Simulation summary

Compound	Symmetry	Theory	Remark	Result
Zn4Al3	P-1	r2SCAN	-	elastic stiffness C24 22.5 GPa; elastic stiffness C25 -0.1 GPa; elastic stiffness C26 -2.3 GPa; elastic stiffness C34 -28.6 GPa; elastic stiffness C35 1.2 GPa; elastic stiffness C36 0.5 GPa
aluminum titanate	Cmc21	r2SCAN	-	elastic stiffness C44 85.7 GPa; elastic stiffness C55 138 GPa; elastic stiffness C66 77.6 GPa
YWB4	Pbam	r2SCAN	-	elastic stiffness C11 507 GPa; elastic stiffness C12 88.3 GPa; elastic stiffness C13 102 GPa; elastic stiffness C22 503 GPa; elastic stiffness C23 111 GPa; elastic stiffness C33 448 GPa
RhPd2Bi4	C2/m	r2SCAN	-	elastic stiffness C46 14.9 GPa
Ba2SrAg3O6	P4/mmm	r2SCAN	-	elastic stiffness C11 180 GPa; elastic stiffness C12 51.4 GPa; elastic stiffness C13 43.8 GPa; elastic stiffness C33 111 GPa; elastic stiffness C44 14.1 GPa; elastic stiffness C66 43.6 GPa
dicalcium hexaborate	P21/c	r2SCAN	-	elastic stiffness C44 61.1 GPa; elastic stiffness C55 51.4 GPa; elastic stiffness C66 78.8 GPa; elastic stiffness C15 44.6 GPa; elastic stiffness C25 15.4 GPa; elastic stiffness C35 23.6 GPa
tantalum triselenide	Pmmn	r2SCAN+rVV10	elastically unstable	elastic stiffness C11 172 GPa; elastic stiffness C12 42.8 GPa; elastic stiffness C13 10.1 GPa; elastic stiffness C22 149 GPa; elastic stiffness C23 16.0 GPa; elastic stiffness C33 38.3 GPa
Hf2IrGe	P21/m	r2SCAN	-	elastic stiffness C11 282 GPa; elastic stiffness C12 126 GPa; elastic stiffness C13 106 GPa; elastic stiffness C22 225 GPa; elastic stiffness C23 138 GPa; elastic stiffness C33 179 GPa
Na3NbO4	C2/m	r2SCAN	-	elastic stiffness C46 -4.8 GPa
La2NiInO6	P21/c	r2SCAN+U	-	elastic stiffness C11 244 GPa; elastic stiffness C12 130 GPa; elastic stiffness C13 110 GPa; elastic stiffness C22 205 GPa; elastic stiffness C23 99.8 GPa; elastic stiffness C33 205 GPa
Ti8C3N4	C2/m	r2SCAN	-	elastic stiffness C44 174 GPa; elastic stiffness C55 178 GPa; elastic stiffness C66 177 GPa; elastic stiffness C15 0.5 GPa; elastic stiffness C25 -0.1 GPa; elastic stiffness C35 1.2 GPa
Rb4Au6S5	P-62c	r2SCAN+rVV10	-	elastic stiffness C11 34.9 GPa; elastic stiffness C12 17.4 GPa; elastic stiffness C13 17.4 GPa; elastic stiffness C33 31.3 GPa; elastic stiffness C44 9.0 GPa
MnAg2Au6	C2/m	r2SCAN	-	elastic stiffness C11 175 GPa; elastic stiffness C12 122 GPa; elastic stiffness C13 110 GPa; elastic stiffness C22 159 GPa; elastic stiffness C23 127 GPa; elastic stiffness C33 168 GPa
NiRuPt2	Pmmm	r2SCAN	-	elastic stiffness C44 118 GPa; elastic stiffness C55 70.8 GPa; elastic stiffness C66 152 GPa
C7H5N3O2	P-1	r2SCAN+rVV10	-	elastic stiffness C45 9.4 GPa; elastic stiffness C46 3.4 GPa; elastic stiffness C56 2.1 GPa
LaSc2Ge4	Immm	r2SCAN	-	elastic stiffness C11 164 GPa; elastic stiffness C12 46.1 GPa; elastic stiffness C13 58.1 GPa; elastic stiffness C22 137 GPa; elastic stiffness C23 52.4 GPa; elastic stiffness C33 103 GPa
La5Ir3	P4/ncc	r2SCAN	-	elastic stiffness C11 84.0 GPa; elastic stiffness C12 68.9 GPa; elastic stiffness C13 46.2 GPa; elastic stiffness C33 79.0 GPa; elastic stiffness C44 14.9 GPa; elastic stiffness C66 14.0 GPa
Mg2TaAlB8	P6/mmm	r2SCAN	-	elastic stiffness C11 596 GPa; elastic stiffness C12 61.3 GPa; elastic stiffness C13 19.6 GPa; elastic stiffness C33 395 GPa; elastic stiffness C44 79.4 GPa
Y3Ir2In4	P-6	r2SCAN	-	elastic stiffness C11 146 GPa; elastic stiffness C12 60.4 GPa; elastic stiffness C13 79.3 GPa; elastic stiffness C33 118 GPa; elastic stiffness C44 59.0 GPa
ordered Ge0.4375Si0.5625	P1	r2SCAN	-	elastic stiffness C44 76.6 GPa; elastic stiffness C55 76.6 GPa; elastic stiffness C66 48.5 GPa; elastic stiffness C14 0.1 GPa; elastic stiffness C15 0.0 GPa; elastic stiffness C16 0.0 GPa
K3Ni2O4	P21/m	r2SCAN+U	-	elastic stiffness C11 67.6 GPa; elastic stiffness C12 28.0 GPa; elastic stiffness C13 40.8 GPa; elastic stiffness C22 118 GPa; elastic stiffness C23 20.3 GPa; elastic stiffness C33 80.0 GPa
La4N2TeSe2	C2/m	r2SCAN+rVV10	-	elastic stiffness C46 -1.7 GPa
ordered Cd0.25Zn0.75Se	Amm2	r2SCAN+rVV10	-	elastic stiffness C11 101 GPa; elastic stiffness C12 33.7 GPa; elastic stiffness C13 52.6 GPa; elastic stiffness C22 104 GPa; elastic stiffness C23 54.5 GPa; elastic stiffness C33 83.5 GPa
Mg2ZnTe3	Cc	r2SCAN+rVV10 and r2SCAN	-	elastic stiffness C46 -5.9 GPa